| crystal | symmetry | functional | remark | total magnetic moment [μB per formula unit] |
|---|---|---|---|---|
| CdGe3Se4 | R3m | r²SCAN+rVV10 | - | 0.00 |
| V2Mn3Al | P4/mmm, tetragonal | r²SCAN+SOC | doubtful | 4.38 |
| CaAl2Se2S2 | Ama2, orthorhombic | r2SCAN meta-GGA | - | 0.00 |
| ScW2AlB4 | P63/mmc, hexagonal | r2SCAN meta-GGA | - | 0.00 |